First-principles data

tetragonal RuNi4Y2Ge3 in P-4m2
functional: r2SCAN meta-GGA
nearest-neighbour Ni–Ge distance: 2.35 Å
nearest-neighbour Ni–Ru distance: 2.40 Å
nearest-neighbour Y–Ge distance: 3.05 Å

cubic InIrLi2 in F-43m
functional: r2SCAN meta-GGA
volumetric mass density: 8.67 g/cm³
signed distance to the hull of all other phases (positive above): 36 meV per atom
cohesive energy E_c: 3.49 eV atom⁻¹
density of states at the Fermi level: 0.29 per eV per atom

tetragonal ordered Hf0.5Zr0.5PdAgIn in P-4m2
functional: r2SCAN meta-GGA
Zr quadrupolar coupling constant C_Q (absolute value): 0.433 MHz
highest-frequency Zr NQR line: 0.130 MHz
V_zz at the Pd nucleus: 0.96 ×10²¹ V/m²
η of the EFG at Pd: 0.90
Pd quadrupolar coupling constant C_Q (absolute value): 15.3 MHz
highest-frequency Pd NQR line: 4.12 MHz

rhombohedral Au4Mg2YBa in R-3m
functional: r2SCAN meta-GGA
mean Bader atomic volume of barium: 28.6 Å3
mean Bader atomic volume of yttrium: 15.5 Å3
mean Bader atomic volume of magnesium: 7.2 Å3
mean Bader atomic volume of gold: 33.2 Å3

hexagonal Pd5Ba (21-31) surface in P6/mmm
functional: r2SCAN meta-GGA
electron work function: 3.89 eV

monoclinic ZrS3(001) on a C-type Dy2O3(110) substrate
functional: r2SCAN+rVV10 with HSE06 band edges
remark: 4f levels left out
hole barrier from ZrS3 into Dy2O3: -0.78 eV
electron barrier from Dy2O3 into ZrS3: -4.30 eV

monoclinic titanium(III) oxide in Cm
functional: HSE06 hybrid DFT
calculated E_g^dir: 1.81 eV

Cs2RbPb2I7 in I4/mmm
functional: r2SCAN+rVV10
atomic volume: 50.6 Å3/atom

orthorhombic Zn2OS in Pmmn
functional: mBEEF
electron effective mass m*: 0.20 m0

tetragonal CoMnCaSi2 in I-4m2
functional: r2SCAN meta-GGA
CIELAB lightness L*: 75
CIELAB a*: -2
color parameter b*: 5
C* value in CIELAB color space: 5

FeNi3 in P4/mmm
functional: r2SCAN+SOC
total spin magnetisation (μ₀M_spin): 1.37 T
experimental value: FeNi3 (fcc): saturation magnetisation 1.265 T (300 K)

monoclinic RuInCu2O6 in C2/c
functional: r2SCAN+U
largest sphere-integrated spin magnetisation: 1.30 Bohr magnetons
min E(other magnetic orders) − min E(altermagnetic orders): -50 meV per magnetic atom

orthorhombic Hg3Br2 in Fdd2
functional: HSE06 hybrid DFT
calculated E_g^dir: 2.14 eV

tetragonal PtCo in P4/nmm
functional: r2SCAN meta-GGA
per-atom electron population of the occupied Co(3d) states: 7.7
occupied Co 3d band centre relative to E_F: -3.05 eV
per-atom electron population of the occupied Pt(5d) states: 9.0
occupied Pt 5d band centre relative to E_F: -3.58 eV

orthorhombic IrRu5Nb2 in Pbam, 99Ru Mössbauer parameters
functional: r2SCAN meta-GGA
average Mössbauer isomer shift (IS) referenced to ruthenium metal: 0.02 mm/s

PdSn4Se3 in Pm
functional: r2SCAN+rVV10
mean Bader atomic volume of palladium: 23.6 Å3
mean Bader atomic volume of tin: 22.8 Å3
mean Bader atomic volume of selenium: 27.8 Å3

monoclinic Y2OS2 in P21/c, sulfur vacancy, site multiplicity 4, Wyckoff letter e, coordinates 0.42 0.22 0.47
functional: r2SCAN with HSE06 band edges
remark: further charges may be stable
ZPL (h⁺ capture at q = +1): 2.16 eV
Franck–Condon relaxation energy on hole trapping by the +1 charge state: 0.62 eV
average phonon energy for hole capture in charge state +1: 30 meV
lower limit of the Huang-Rhys parameter for hole capture at q = +1: 20.4
classical barrier height E_b for nonradiative h⁺ capture at q = +1: 0.95 eV
vertical emission energy for radiative hole capture by the +1 state: 1.54 eV

Ag3Au3Ge10P12 in C2
functional: phonons at Γ and the response to a field (r2SCAN+rVV10)
zero-frequency dielectric constant ε(0) given to AMSET: 20.6
effective polar phonon frequency in energy units: 12 meV

rhombohedral SnLiS2 in R-3m
functional: r2SCAN meta-GGA
elastic shear modulus: 32 GPa
E: 79 GPa

NbO2 in P21/c, electrons
functional: HSE06+SOC
thermopower at 300 K for a doping level of 1e+18 cm⁻³: -536 uV/K
thermopower at 300 K for a doping level of 1e+19 cm⁻³: -342 uV/K
thermopower at 300 K for a doping level of 1e+20 cm⁻³: -165 uV/K
thermopower at 300 K for a doping level of 1e+21 cm⁻³: -56 uV/K

triclinic C8H9BO5 in P-1
functional: r2SCAN+rVV10
V_zz at the B nucleus: 3.00 ×10²¹ V/m²
η of the EFG at B: 0.37
B quadrupolar coupling constant C_Q (absolute value): 2.95 MHz
highest-frequency B NQR line: 1.51 MHz

Cr(110) on Zr-ended SrZrO3(010) (orthorhombic perovskite structure)
functional: r2SCAN+rVV10 with HSE06 band edges
Schottky barrier height for electrons: 1.37 eV

trigonal PuAg2Ba3O9 in P-3m1
functional: r2SCAN meta-GGA
Bader partial charge averaged over Ag sites: 1.11 e
Bader partial charge averaged over Ba sites: 1.62 e
Bader partial charge averaged over Pu sites: 2.65 e
Bader partial charge averaged over O sites: -1.08 e

orthorhombic InLiK2As2 in Cmce, magnesium substitutional on lithium
functional: HSE06 hybrid DFT
ε(+1/0) − E_v: 1.40 eV
E_c − ε(+1/0): 0.02 eV

K7(P6O18)(NO3)·H2O in P1
functional: r2SCAN meta-GGA
nearest-neighbour H–O distance: 0.97 Å
nearest-neighbour N–O distance: 1.24 Å
nearest-neighbour P–O distance: 1.48 Å
nearest-neighbour K–O distance: 2.64 Å

hexagonal CoNa6S4 in P63mc
functional: r2SCAN meta-GGA
elastic shear modulus: 16.1 GPa
E: 41.8 GPa
Poisson ratio (ν): 0.30
volumetric mass density: 2.32 g/cm³
B: 34.5 GPa
elastic anisotropy index Aᵁ: 0.06

D023-vanadium trialuminide in I4/mmm
functional: r2SCAN meta-GGA
atomic volume: 14.5 Å3/atom

triclinic Cs2Al2O9P2 (1-10) surface in P-1, top layer O, then Cs and P, from the bulk band edges
functional: r2SCAN meta-GGA
surface ionisation energy: 7.15 eV

Ba2Si3O8 in P21, (102) surface, ending in 2 Ba over 2 O and 2 O, from the bulk band edges
functional: r2SCAN meta-GGA
surface ionisation energy: 4.30 eV

monoclinic TiHf6C5N2 in Cm
functional: TM
density of states within about 0.4 eV of the Fermi energy: 0.191 states/eV per atom

hexagonal ZnMn3Nb3Si2 in P-6
functional: r2SCAN+DMFT at 600 K with a fixed double counting
magnetic-ion character at the poorer band edge in DMFT, set to 0 if gapless or if a wide band determines the gap: 0.00 %

NiCo2O6 in C2/m
functional: r2SCAN+U+rVV10
elastic shear modulus: 47.6 GPa
E: 120 GPa
Poisson ratio (ν): 0.26
volumetric mass density: 5.11 g/cm³
B: 48.0 GPa
elastic anisotropy index Aᵁ: 13